Simulation summary

La2Co2AlSi (P4mm) was studied in PBEsol+DMFT, where its Sommerfeld coefficient γ equals 11.784 mJ/(mol K²).
Within PBEsol+DMFT, BaTiRuO6 (P-31m) (at 4.5 GPa) is found to have a Sommerfeld coefficient γ of 16.110 mJ/(mol K²).